DFT results

r2SCAN run on GaFe4Zr in F-43m, No. 216 finished: energy above hull = 115 meV/atom, cohesive energy = 4.66 eV/atom, states at Fermi level = 0.92 per eV per atom, unenhanced Sommerfeld coefficient = 12.96 mJ/(mol K²), density = 7.74 g/cm³